Computed values

According to PBEsol, Sc5AlN6 (Pmmm) has a volume of the conventional unit cell of 129.2 Å³ and a number of formula units Z of 1.
At the r2SCAN level, SnGa2Rh5La2 (#127) shows a volume of the conventional unit cell (20 atoms) of 361.8 Å³.
At the r2SCAN level, SnMgAg2S3Se (#8) shows a volume of the conventional unit cell (Z = 2) of 395.1 Å³ and a volume per atom of 24.69 Å³.
At the PBE+D3 level, Ga3LuO6 (Cm) shows a volume of the conventional unit cell (20 atoms) of 241.0 Å³ and a volume per atom of 12.05 Å³.
According to LDA, FeNb2B2 (#127) has a volume of the conventional unit cell of 108.4 Å³ and a number of formula units Z of 2.
At the r2SCAN+rVV10 level, MgPbF6 (#146) shows a volume of the conventional unit cell (hexagonal axes) of 348.5 Å³ and a number of atoms in the cell of 24.
According to r2SCAN+rVV10, Sn4Se4Br (#164) has a volume of the conventional unit cell (9 atoms) of 253.6 Å³ and a volume per atom of 28.18 Å³.
According to r2SCAN, Sb2SeTe2 (#11) has a volume of the conventional unit cell of 327.6 Å³, a number of formula units Z of 2 and a volume per atom of 32.76 Å³.
At the r2SCAN level, CoTi2Se4 (C2/m) shows a volume of the conventional unit cell of 265.6 Å³ and a number of atoms in the cell of 14.
According to r2SCAN+D4, (C4H4N2)(C2N2S)2 (P-1) has a volume of the conventional unit cell (Z = 1) of 262.8 Å³.
According to r2SCAN, InAu2Ag3 (#155) has a volume of the conventional unit cell (hexagonal axes) of 323.6 Å³ and a number of formula units Z of 3.
According to r2SCAN, AlZnCu2Se4 (#121) has a volume of the conventional unit cell of 345.3 Å³ and a number of atoms in the cell of 16.
At the r2SCAN level, CePa4 (P4/nmm) shows a volume of the conventional unit cell of 245.5 Å³ and a number of formula units Z of 2.
According to r2SCAN, IrGdH6 (#166) has a volume of the conventional unit cell (hexagonal axes) of 205.0 Å³, a number of atoms in the cell of 24 and a volume per atom of 8.540 Å³.
According to r2SCAN, MgSc3C (#221) has a volume of the conventional unit cell (5 atoms) of 97.80 Å³ and a volume per atom of 19.56 Å³.
At the SevenNet-l3i5 (machine-learned potential) level, TlTh2 (#140) shows a volume of the conventional unit cell of 376.1 Å³ and a number of atoms in the cell of 12.